NaYCS in C2/m, No. 12
functional: r²SCAN+rVV10
unit cell volume (16 atoms): 294.9 Å³

Cs2TlCrF6 in Fm-3m, No. 225
functional: DFT (r2SCAN)
conventional cell volume: 770.4 Å³
number of atoms in the cell: 40

CrTe5 in Cmcm
functional: rVV10
cell volume: 765.8 Å³
number of formula units Z: 4

strontium magnesium fluoride in P21, No. 4
functional: DFT (LDA)
unit cell volume (Z = 12): 897.1 Å³
volume per atom: 12.46 Å³